Calculated properties

compound & functional & remark & Cahill-Pohl minimum thermal conductivity at 300 K [W/(m K)] & Cahill-Pohl minimum thermal conductivity at high temperature [W/(m K)] & longitudinal speed of sound [km/s] & transverse speed of sound [km/s] \\
\hline
a-SiC4.882 (ρ = 2.499 g/cm³) & r2SCAN+rVV10 & a learned potential made the glass & 1.7 & 3.0 & 11.2 & 6.59 \\
a-GeTeSe (atomic ratio Ge:Te:Se = 17:63:20) & r2SCAN+rVV10 & a learned potential made the glass; its conductivities tend to be high & 0.23 & 0.23 & 2.13 & 1.17 \\
a-SbTeSe (atomic ratio Sb:Te:Se = 35:30:35) & r2SCAN+rVV10 & a learned potential made the glass; its conductivities tend to be high & 0.24 & 0.25 & 2.21 & 1.16 \\
a-Si–O–Na (25.9 at.% Si, 59.2 at.% O and 14.9 at.% Na) & r2SCAN+rVV10 & a learned potential made the glass & 0.94 & 1.1 & 5.17 & 3.00 \\